compound	space group	method	unit-cell volume (8 atoms) [Å³]
Be4PoTe3	P-43m	r2SCAN+rVV10	184.2